[r2SCAN] Sc3MgNi8 (space group R3m): convex hull distance ΔE_hull = 1 meV per atom, cohesive energy of the solid = 4.68 eV per atom, density of states at the Fermi level = 0.58 per eV per atom, unenhanced Sommerfeld coefficient γ = 16.6 mJ/(mol K²), density ρ = 6.59 g/cm^3
[r2SCAN] Ti5Ge (space group P-62m): convex hull distance ΔE_hull = 105 meV per atom, cohesive energy of the solid = 4.78 eV per atom, density of states at the Fermi level = 0.87 per eV per atom, unenhanced Sommerfeld coefficient γ = 12.30 mJ/(mol K²), density ρ = 5.22 g/cm^3
[r2SCAN] LaCoZn3 (space group P21/m): convex hull distance ΔE_hull = 133 meV per atom, cohesive energy of the solid = 2.79 eV per atom, density of states at the Fermi level = 0.35 per eV per atom, unenhanced Sommerfeld coefficient γ = 4.15 mJ/(mol K²), density ρ = 7.04 g/cm^3
[PBEsol+DMFT] TiFeCoGa (space group F-43m), (110) surface, 4.1 Å film: γel = 29.268 mJ/(mol K²)